Computed values

Ti3MoCo2Si3 (Amm2), -1% biaxial strain in the (001) plane
functional: r²SCAN
maximum first-shell Co–neighbour separation r_max: 2.406 Å
strain along the (001) plane normal: 0.717 %